Computed values

formula, symmetry, functional, result
SrPbCu2Sb2, P-3m1, PET-OMat-S (machine-learned potential), unit-cell volume 155.0 Å³; number of atoms in the cell 6
NbMoV₂S₈, Pmmm, DFT-PBE, volume of the conventional unit cell 223.7 Å³; number of atoms in the cell 12
MgHgZn₃Te₅, R3m, DFT-r2SCAN, unit cell volume (hexagonal axes) 928.4 Å³; number of formula units Z 3; volume per atom 30.95 Å³
Ir₂MgAl, P4/mmm, DFT-r2SCAN, conventional cell volume 55.90 Å³; number of formula units Z 1